Q: What does LAK give for Ba2H3Cl (P-3m1)?
A: The cell volume (6 atoms) is 126.7 Å³.

Q: What does HSE06 give for V7WMo4Pd4 (I4mm)?
A: The cell volume is 457.1 Å³ and the number of atoms in the cell is 32.

Q: What does LDA give for GaScAl2N4 (Cm)?
A: The cell volume is 146.0 Å³ and the number of formula units Z is 2.

Task: estimate the revPBE+U result for Sn2ZrTiO6 (R3m).
Answer: cell volume (hexagonal axes) 428.9 Å³, number of formula units Z 3 and volume per atom 14.30 Å³

Task: estimate the GFN1-xTB (tight binding) result for PbSi9 (I-4).
Answer: cell volume (Z = 2) 469.9 Å³

Q: What does PBEsol+D3(BJ) give for zinc-blende mercuric telluride?
A: The cell volume (Z = 4) is 265.8 Å³.

Q: What does PBEsol give for Ba7PbW16O48 (C2/m)?
A: The cell volume (144 atoms) is 2131 Å³.

Task: estimate the PBEsol result for Nb3CoNi2Si3 (P3m1).
Answer: cell volume 132.9 Å³ and number of formula units Z 1